DFT results

* Sn2Pb7Si (#8), external pressure of 2 GPa: GGA-PBEsol V/N 35.0 Å^3/atom
* Mg3Zn3Se4Te2 (#156): AM05 calculated electronic band gap 1.12 eV
* K2Mg2O3 (P21/c): r²SCAN modulus of rigidity 38 GPa, E-modulus 97 GPa
* Hf6NO (#147): HSE (remark: doubtful: it includes the strain energy of another functional's geometry) ΔHf -1.20 eV per atom
* Li4PdHfO6 (#5): HSE calculated electronic band gap 3.55 eV
* RuIrF6 (#148), 300 K: r²SCAN phonon frequency at which cumulative κ_lat reaches 50% of the total 67 cm⁻¹, phonon frequency at which cumulative κ_lat reaches 90% of the total 138 cm⁻¹
* BaBi2B4O10 (P21/c), N on O's site, site 4e at 0.13 0.66 0.4: HSE charge-state transition level (+3/+1) referenced to the VBM 0.01 eV, charge-state transition level (+3/+1) under the CBM 4.69 eV, charge-state transition level (+1/0) referenced to the VBM 0.41 eV, charge-state transition level (+1/0) under the CBM 4.29 eV, charge-state transition level (0/-1) referenced to the VBM 1.72 eV, charge-state transition level (0/-1) under the CBM 2.98 eV
* Ag2Mn2AlS6 (C2/m): HSE calculated Eg (one spin channel) 2.33 eV
* BaMg2Bi2 (#164): GW (G₀W₀@r²SCAN) calculated smallest direct band-gap energy Eg,dir 1.42 eV, QP weight at the VBM 0.77, quasiparticle weight at the conduction band minimum 0.79, calculated band gap in the presence of spin-orbit coupling 0.85 eV, calculated smallest direct gap including spin–orbit coupling (SOC) 0.85 eV
* Cs2RbInP2 (#72), native phosphorus interstitial, under the most favorable growth conditions for the defect: r²SCAN+rVV10 with HSE06 band edges charge-state +3 formation energy (EF at the VB maximum) 0.60 eV, charge-state +2 formation energy (EF at the VB maximum) 0.37 eV, charge-state +1 formation energy (EF at the VB maximum) 0.52 eV, charge-state 0 formation energy (EF at the VB maximum) 0.90 eV, charge-state -1 formation energy (EF at the VB maximum) 2.16 eV
* Cs4La3AcTe8 (#166): r²SCAN+rVV10 occupation n_5f per Ac atom 0.4, occupied Ac 5f band center relative to the valence band maximum -1.93 eV, occupation n_5s per Te atom 1.7, occupied Te 5s band center relative to the valence band maximum -9.62 eV, occupation n_5p per Te atom 4.8, occupied Te 5p band center relative to the valence band maximum -1.10 eV
* Y2Ru3Ir (R-3m): r²SCAN mean Y Bader volume 14.2 Å^3, mean Ru Bader volume 18.7 Å^3, mean Ir Bader volume 21.7 Å^3